Within r²SCAN, lithium manganese neptunium sulfide (Li₃Mn₂NpS₆) (C2/m, #12) is found to have a magnetic polarization J of 0.64 T and a spin polarisation P(EF) of 100 %.
thallium silver cerium chloride (Tl₂AgCeCl₆) (P2₁/c, #14) was studied in r2SCAN+U, where its magnetic polarization J equals 0.039 T.
Within r2SCAN+U, cesium lithium plutonium chloride (Cs₃LiPu₂Cl₉) (P3̄m1, #164) is found to have a magnetic polarization J of 0.27 T and a spin polarisation P(EF) of 100 %.
thallium chromium hafnium selenide (Tl₃Cr₂HfSe₆) (C2/m, #12) was studied in r²SCAN, where its magnetic polarization J equals 0.27 T and its spin polarisation P(EF) equals 72 %.